Simulation summary

Compound, Space group, Case, Method, Remark, Result
monoclinic BaCaVO(PO4)2, "P21/c, monoclinic", -, r2SCAN+U, -, shear modulus 40 GPa; Young's modulus 103 GPa
tetragonal VAuAl, "P4/nmm, tetragonal", -, DFT-r2SCAN, -, plasma frequency 4.03 eV; rms Fermi velocity 4.53 ×10⁵ m/s; resistivity times mean free path 15.7 ×10⁻¹⁶ Ω m²; lowest plasma frequency 1.51 eV; highest plasma frequency 4.82 eV; resistivity times mean free path along best axis 11.2 ×10⁻¹⁶ Ω m²
TiIr3(100)/VB(010) interface, -, -, r2SCAN+rVV10, -, work of separation 5.78 J/m²; shortest distance across 2.32 Å; contact potential 1.11 eV
trigonal Hf3CrAl2C2, "P3m1, trigonal", "N_i[0] center, 32-site supercell", DFT-r2SCAN, -, largest shift of a host atom 0.148 Å
trigonal W2VSnSe8, "P3m1, trigonal", at the lattice parameters of W2VSnS8, DFT-HSE06, -, density of states within about 0.4 eV of the Fermi level 0.270 states/eV per atom
Y3Mg3Ag2, P-62m, -, DFT-r2SCAN, "metallic, and in good metals electrons carry most of the heat", bulk over shear modulus 4.54; longitudinal sound speed 3.91 km/s; transverse sound speed 1.61 km/s; mean sound speed 1.83 km/s; Debye temperature 185 K; minimum lattice thermal conductivity 0.46 W/(m K)
YGe(001)/BaSrTi2O6(100) [perovskite (110)] interface, -, -, r2SCAN+rVV10, this method failed a lab check: work of separation, work of separation 1.61 J/m²
monoclinic lithium tetrachloroaurate(III), "C2/c, monoclinic", -, DFT-r2SCAN, -, volume 25.2 Å³/atom